a hydrogen-like model (on r2SCAN+rVV10's band mass) predicts that a Cd self-interstitial in orthorhombic Cd3TeS2 in #43 (remark: a hydrogen-like estimate) has a defect's deepest level by DD-RSH-CAM, from the nearer band edge of 0.08 eV.